[r2SCAN+U] triclinic La2MnCrO6 (space group P-1, No. 2): E_form = -3.08 eV atom⁻¹
[r2SCAN meta-GGA] hexagonal Mg10Ag3Ga3 (space group P-62m, No. 189): average interband contribution to Im(ε) in the 800–2500 nm range = 77
[HSE06 hybrid DFT] hexagonal Ca3PdIn3Ge2 (space group P-62m, No. 189), (10-10)-oriented surface, 18.9 Å film: calculated Eg = 0.00 eV
[r2SCAN meta-GGA] tetragonal ZrMnAl5 (space group P4/mmm, No. 123): net magnetization = 0.00 Bohr magnetons per atom
[r2SCAN meta-GGA] orthorhombic Pt14CuGa (space group Amm2, No. 38): plasma frequency ωp = 4.77 eV, Fermi velocity vF (rms) = 3.19 ×10⁵ m/s, figure of merit ρ0λ = 7.91 ×10⁻¹⁶ Ω m², smallest intraband plasma frequency = 2.84 eV, max. plasma freq. = 5.83 eV, product of bulk resistivity and mean free path (ρ0λ) along the optimal axis = 5.56 ×10⁻¹⁶ Ω m²
[r2SCAN meta-GGA] CrZrO4 (space group I41md): net magnetization = 0.33 Bohr magnetons per atom
[r2SCAN meta-GGA] hexagonal Nb4SiC2S (space group P-6m2, No. 187): sulfur 3p occupation number per atom = 4.5, normalized first moment of the occupied S 3p projected density of states about EF = -5.93 eV
[r2SCAN+D4] trigonal Lu3Cu3SeS5 (space group P31m, No. 157), +4.5% shear strain between [1-100] and [11-20]: hole effective mass mh* harmonically averaged over directions = 0.495 m₀, total energy per atom referenced to zero strain = 5.915 meV per atom, shearing stress (τ) = 2.141 GPa
[r2SCAN shifted to the HSE06 gap] LiSiB6 (space group Cmce): index of refraction for a-polarized light (589 nm) = 2.98, b-axis refractive index at 589 nm = 2.92, index of refraction along c at a wavelength of 589 nm = 2.94
[r2SCAN meta-GGA] Ca2AuAl7 (space group P4mm): calculated Eg = 0.00 eV
[r2SCAN meta-GGA] monoclinic Y2Rh2Zn3 (space group C2/m, No. 12): width of the hyperbolic frequency range = 0.00 eV, average interband contribution to Im(ε) in the 800–2500 nm range = 41
[r2SCAN meta-GGA] monoclinic Ag4Au2Sn (space group C2/m, No. 12): abs. cross section per particle volume (small sphere in water, 400–700 nm) = 18 μm²/μm³, abs. cross section per particle volume (small sphere in water, 700–1350 nm) = 3.5 μm²/μm³
[AM05] cubic V2CrFe (space group Fm-3m, No. 225), +4.5% shear strain between [110] and [001]: density of electronic states g(E) within roughly 0.2 eV on either side of the Fermi level = 0.494 states/eV per atom, average Fermi velocity = 2.716 10⁵ m/s
[r2SCAN meta-GGA] tetragonal Co3Pt12Cu (space group P4/mmm, No. 123): Co-site μ_spin magnitude (incl. SOC) = 2.29 μ_B, spin contribution to the total magnetic moment with SOC = 8.83 μB per formula unit
[r2SCANh] CaMg2Bi2 (space group P-3m1), on the r2SCAN+rVV10 structure: calculated Eg = 1.46 eV
[r2SCAN+U shifted to the HSE06 gap] triclinic Li4MnO4 (space group P-1, No. 2): calculated onset–gap separation (E_onset − E_gap) = 0.33 eV, threshold energy for direct absorption of 10 per micrometer = 4.13 eV, linear absorption coefficient (direct transitions, 589 nm) = 0.00 per μm, ideal solar cell efficiency for a 0.5 μm thick absorber with direct absorption only = 9.4 %